crystal & space group & system & method & remark & result & experimental value \\
\hline
full-Heusler MnFe₂Si & - & sheared by +3.6% between the [110] and [001] axes & HSE06 & doubtful: the cells may be in different spin or electronic states, so their differences needn't come from the stated change & magnetic moment per atom 2.22 μB/atom & unstrained MnFe2Si (L2_1, Fm-3m): saturation moment per atom = 0.583 μB \\
Pd₂Pt₂CoNi intermetallic & P2₁/m & superlattice with a 2 + 2 repeat & PBEsol & - & mean bond length at the Pt site for 12-fold coordination 2.688 Å; mean bond length at the Pd site for 12-fold coordination 2.706 Å & - \\
Co2Ru2Ir5 & P-1 & - & r2SCAN & - & C44 172 GPa; C55 174 GPa; C66 195 GPa; C14 -2.4 GPa; C15 -52.8 GPa; C16 -0.3 GPa & - \\
Co3Cu2Pd2Ni & P-4m2 & - & r2SCAN & - & average DOS within approximately ±0.2 eV of the Fermi level 0.746 states/eV per atom; spin polarization near the Fermi level -61.64 %; maximum local spin moment 2.138 μB & - \\
LuFeCuGe2 & I-4m2 & - & PBEsol & - & modulus of rigidity (G) 55 GPa; E 143 GPa & - \\
Bi₂WO₆ (bismuth tungsten oxide) & C2/m & - & r2SCAN & - & bulk modulus B 109 GPa & - \\
PbZrO₃ (lead zirconium oxide) & R3̄c & - & GW (G₀W₀@r2SCAN) & - & calculated direct gap E_g^dir 4.10 eV; QP weight at the VBM 0.76; quasi-particle pole strength at the conduction band bottom 0.82; calculated E_g (with SOC) 3.72 eV; calculated minimum direct band gap with spin-orbit coupling 3.72 eV & - \\
SrTb2O4 & Pnma & at 300 K & r2SCAN & - & percentage ratio of third-order to harmonic forces under classical thermal sampling 15; 4ph percentage of the scattering rate of heat-carrying modes 11; percent of lattice heat conduction due to interband phonon tunneling 11 & - \\
rock-salt SrO & Fm-3m & holes & HSE06+SOC & - & Seebeck coefficient (1e+18 cm⁻³ doping, 300 K) 691 uV/K; Seebeck coefficient (1e+19 cm⁻³ doping, 300 K) 494 uV/K; Seebeck coefficient (1e+20 cm⁻³ doping, 300 K) 308 uV/K; Seebeck coefficient (1e+21 cm⁻³ doping, 300 K) 167 uV/K & - \\
Cd₃TeS₂ & Fdd2 & - & r2SCAN+rVV10 and r2SCAN & - & position of the strongest infrared absorption band 238 1/cm; integrated IR intensity (strongest peak) 350 km/mol; total intensity of the IR-active modes 1534 km/mol; ω_LO,max 294 1/cm & - \\
Pd₇SnBi₂As₂ (palladium tin bismuth arsenide) & I4/mmm & - & r2SCAN & - & principal component of the electric field gradient at the arsenic site -9.48 ×10²¹ V/m²; EFG asymmetry parameter η at the As site 0.00; size of the As NMR quadrupolar coupling C_Q 71.3 MHz; highest NQR transition frequency for As 35.6 MHz & - \\
TaMnPt₂ intermetallic & P4/mmm & - & r2SCAN & - & intraband plasma frequency 4.24 eV; root mean square (RMS) electron velocity on the Fermi surface 6.23 ×10⁵ m/s; λ × ρ_0 19.0 ×10⁻¹⁶ Ω m²; minimum plasma frequency 4.02 eV; highest plasma frequency ω_p in any direction 4.66 eV; ρλ along the most favorable axis 17.8 ×10⁻¹⁶ Ω m² & - \\
CdZnTeS & R3m & - & r2SCAN+rVV10 & - & density 5.28 g/cm³; signed distance to the hull of all other phases (positive above) 73 meV atom⁻¹; atomisation energy per atom 2.82 eV/atom & - \\
RbK₂Br₃ (rubidium potassium bromide) & P3̄m1 & - & HSE06 & - & calculated minimum direct energy gap 5.468 eV & - \\
ZrTi₂Ni₉ intermetallic & R3̄m & - & r2SCAN & - & unscreened plasma frequency 2.0 eV; square root of the mean-square Fermi velocity 0.27 ×10⁶ m/s; Fermi-level density of states g(E_F) summed over spin 0.24 per eV per atom; electron-phonon interaction constant λ_el-ph 0.08; electron–phonon transport coupling constant λ_tr 0.09; λ_tr-weighted median phonon energy 25 meV & - \\
CrVAsO₆ & P4₂nm & - & r2SCAN+SOC & - & Cr orbital moment for magnetization along the c axis -0.026 μB; V orbital moment for magnetization along the c axis -0.018 μB; orbital magnetic moment of chromium with spins along the a axis -0.025 μB; orbital magnetic moment of vanadium with spins along the a axis -0.015 μB & - \\
CO₂ phase I & - & - & r2SCAN+rVV10 & - & electron effective mass for density of states calculations 0.70 m₀; effective density of states in the conduction band at room temperature 1.5e+19 cm⁻³; energy separation between the two lowest conduction bands 1.10 eV; m_h* 5.0 m₀; effective hole mass for density of states calculations 9.5 m₀; valence band effective density of states N_v at room temperature 7.3e+20 cm⁻³ & - \\
LuNb6Cl18 & R-3 & (10-11) surface, ending in Cl over Lu, from the bulk band edges & HSE06 & - & surface ionization energy 5.87 eV & - \\
Zr4FeGa & P4/mcc & - & r2SCAN+SOC & - & Zr orbital moment for magnetization along the c axis -0.003 μB; Fe orbital moment for magnetization along the c axis 0.035 μB & - \\
Mg₃Nb₂O₈ (magnesium niobium oxide) & Cmce & - & HSE06 & - & calculated bandgap energy 6.11 eV & - \\
MgV₂O₅ (magnesium vanadium oxide) & Cmcm & - & r2SCAN+U+rVV10 & - & density 3.42 g/cm³; signed distance to the hull of all other phases (positive above) 41 meV atom⁻¹ & - \\
C₁₃H₁₁CuN₃O₂S & P1̄ & - & r2SCAN+rVV10 & - & number of electrons in occupied 2p states per N atom 3.7; VBM-referenced center of mass of the occupied N 2p partial DOS -4.59 eV; number of electrons in occupied 1s states per H atom 0.6; VBM-referenced center of mass of the occupied H 1s partial DOS -6.36 eV; number of electrons in occupied 3p states per S atom 4.3; VBM-referenced center of mass of the occupied S 3p partial DOS -1.86 eV & - \\
Ag2Cu3PdSn2 & Pm & - & LDA & doubtful: it includes the strain energy of another functional's geometry & formation energy from the elements -0.03 eV/atom & - \\
ScB₂(101̄1) (aluminium diboride structure)/La(111) interface & - & - & r2SCAN+rVV10 & - & ideal work of separation (W_sep) 2.37 J/m^2; work of adhesion (limited to the metal's work of cohesion) 1.70 J/m^2; wetting angle θ 0 degrees; interfacial distance 2.30 Å & - \\
Mg3Ni20B6 & Fm-3m & - & r2SCAN & - & density of states at the Fermi level 0.46 per eV per atom & - \\
ZnSc₂S₄ (zinc scandium sulfide) & Fd3̄m & Li_Zn center, growth conditions giving the lowest defect formation energy & r2SCAN with HSE06 band edges & - & E_form (E_F at midgap) 0.41 eV & - \\
Ca2SeS & R-3m & electrons & r2SCAN+SOC & - & peak thermoelectric power factor per relaxation time at room temperature 11 ×10¹⁰ W/(m K² s); peak thermoelectric power factor per relaxation time at 600 K 30 ×10¹⁰ W/(m K² s); peak thermoelectric power factor per relaxation time at 900 K 54 ×10¹⁰ W/(m K² s) & - \\
Li2Cr2PaO7 & Cm & - & r2SCAN+U shifted to the HSE06 gap & - & n(0) 2.24; electronic part of the relative permittivity (ε_el) 5.03; refractive index n (λ = 589 nm) 2.54; zero-frequency electronic birefringence Δn(0) 0.100; Δn(589 nm) 0.479; direct absorption onset at α = 1 μm⁻¹ 1.80 eV & - \\
HfO₂ (hafnium oxide) & Pca2₁ & Mg_Hf-Ti_Hf pair & r2SCAN & - & association energy (positive means attraction) for (Mg_Hf-Ti_Hf)²⁻ from Mg_Hf²⁻ + Ti_Hf⁰ 0.23 eV; association energy (positive means attraction) for (Mg_Hf-Ti_Hf)³⁻ from Mg_Hf²⁻ + Ti_Hf¹⁻ -0.22 eV & - \\
Cu2ZnSiSe4 & Pmn21 & - & r2SCAN & - & mean static relative permittivity ε_s 10.1; average polar optical phonon energy ħω_po 29 meV; ⟨ħω_ph⟩ 21 meV & - \\
RhSnSbO₆ & P4₂nm & 600 K & r2SCAN & - & percentage ratio of third-order to harmonic forces under classical thermal sampling 19; 4ph percentage of the scattering rate of heat-carrying modes 10; percent of lattice heat conduction due to interband phonon tunneling 4 & - \\
I41/amd YSi2(001) on Fm-3m CaF2(111) & - & - & r2SCAN+rVV10 & this method failed a lab check: work of separation & separation work 0.362 J/m^2 & - \\